At the r²SCAN level, Rh$_{9}$RuV$_{2}$ (P4/mmm) shows a first-neighbor distance r(Rh–Rh) of 2.66 Å, a V–Rh nearest-neighbor distance of 2.66 Å and a Ru–Rh nearest-neighbor distance of 2.67 Å.
At the r²SCAN level, Sn-119 Mossbauer data on Ba$_{2}$IrRhSn$_{4}$ (Amm2) shows an average isomer shift relative to CaSnO$_{3}$ or SnO$_{2}$ of 1.92 mm/s.